Br1 Mg2 N1 [R-3m, No. 166] by r2SCAN+rVV10 → cell volume V (hexagonal axes, Z = 3) 181.1 Å³
C2 Ta1 Zr1 [Fd-3m, No. 227] by DFT-PBEsol → cell volume V 751.4 Å³, number of atoms in the cell 64
Ni1 Pt1 Sc2 Zn4 [Amm2, No. 38] by HISS → cell volume V 260.8 Å³, number of atoms in the cell 16, volume per atom 16.30 Å³
Cr1 Mn1 S3 V1 [Cc, No. 9] by DFT-r2SCAN → volume of the conventional unit cell (Z = 4) 391.9 Å³
Rb1 Ru2 S2 [I4/mmm, No. 139] by r2SCAN+rVV10 → cell volume V (Z = 2) 199.5 Å³
K3 Ni2 O4 Rb1 [Amm2, No. 38] by SevenNet-0+D3(BJ) (machine-learned potential) → cell volume (20 atoms) 409.3 Å³, volume per atom 20.47 Å³
Al2 Hf2 Ni3 Zn1 [P-4m2, No. 115] by DFT-r2SCAN → cell volume 114.0 Å³, number of atoms in the cell 8
Cu6TaVTe8 [P-4m2] by DFT-PBEsol → volume of the conventional unit cell (16 atoms) 395.9 Å³, volume per atom 24.75 Å³
YSc4O [Cmcm] by DFT-r2SCAN → cell volume V 504.0 Å³, number of formula units Z 4, volume per atom 21.00 Å³
La1 O8 V2 Y1 [I-4m2, No. 119] by r2SCAN+SOC → volume of the unit cell 341.9 Å³, number of atoms in the cell 24
Al3 Co1 Cu2 [C2/m, No. 12] by DFT-HSE06 → unit-cell volume (Z = 4) 297.7 Å³
Ga1 La1 Mg2 Pt1 [I4mm, No. 107] by DFT-PBEsol → cell volume (Z = 2) 216.0 Å³
Ga2 La1 [P6/mmm, No. 191] by DFT-r2SCAN → unit cell volume 71.76 Å³, number of atoms in the cell 3, volume per atom 23.92 Å³
rock salt potassium bromide [Fm-3m, No. 225] by DFT-r2SCAN → unit cell volume (8 atoms) 288.6 Å³
Pt1 S3 Se1 V1 [Pm, No. 6] by r2SCAN+rVV10 → unit-cell volume (6 atoms) 115.3 Å³
Mn9Pt2B8 [I-4m2] by DFT-r2SCAN → conventional cell volume (38 atoms) 364.0 Å³
As4 Cs1 Ni4 Rh4 Zn2 [P4/mmm, No. 123] by r2SCAN+rVV10 → cell volume V 248.4 Å³, number of atoms in the cell 15
Hg2 I1 O1 [C2/c, No. 15] by r2SCAN+rVV10 → cell volume V (32 atoms) 805.1 Å³, volume per atom 25.16 Å³
Cu1 S4 V1 Zr1 [Imma, No. 74] by DFT-r2SCAN → volume of the unit cell 527.5 Å³, number of formula units Z 4
Co1 Fe2 Ni3 [P2/m, No. 10] by DFT-r2SCAN → volume of the unit cell (Z = 1) 66.03 Å³
Al2PAs [P3m1] by GFN1-xTB (tight binding) → cell volume V (4 atoms) 85.77 Å³, volume per atom 21.44 Å³
TaCrIr10 [C2/m] by r2SCAN+rVV10 → cell volume V (Z = 2) 340.5 Å³, volume per atom 14.19 Å³
Cl2 Pt1 S2 [C2/m, No. 12] by vdW-DF3-opt2 → unit cell volume (10 atoms) 205.7 Å³
Si1 W2 [P4/nmm, No. 129] by vdW-DF-cx → unit cell volume 87.66 Å³, number of formula units Z 2
wurtzite GaP [P63mc] by GFN1-xTB (tight binding) → volume of the conventional unit cell 90.13 Å³, number of atoms in the cell 4, volume per atom 22.53 Å³
nickel(II) carbonate [R-3c, No. 167] by MACE-MPA-0 (machine-learned potential) → cell volume V (hexagonal axes, 30 atoms) 275.3 Å³, volume per atom 9.177 Å³
As3 Ga1 In4 P2 [I-4m2, No. 119] by DFT-r2SCAN → unit cell volume 523.1 Å³, number of formula units Z 2
Nb1 Rh1 [Pmma, No. 51] by DFT-PBE → cell volume V 63.80 Å³, number of formula units Z 2
Ba2 O6 Sn1 Zr1 [R-3, No. 148] by DFT-PBEsol → unit cell volume (hexagonal axes) 428.3 Å³, number of formula units Z 3
Sr3 Y1 Zn4 [P4/mmm, No. 123] by DFT-r2SCAN → unit-cell volume 218.9 Å³, number of atoms in the cell 8, volume per atom 27.36 Å³
As1 Cd2 Cl1 [P3m1, No. 156] by MACE-MPA-0 (machine-learned potential) → cell volume 127.6 Å³, number of atoms in the cell 4, volume per atom 31.90 Å³
Ba1 Bi1 I1 [P4/nmm, No. 129] by DFT-r2SCAN → conventional cell volume (Z = 2) 237.7 Å³, volume per atom 39.62 Å³